ordered Ba0.25Sr0.25Ca0.5NbO3 [I4mm]
functional: LDA
remark: doubtful: it includes the strain energy of another functional's geometry
energy of mixing ΔE_mix (reference states: BaCaNb2O6 and SrCaNb2O6, both in space group P4mm): 0.422 meV per atom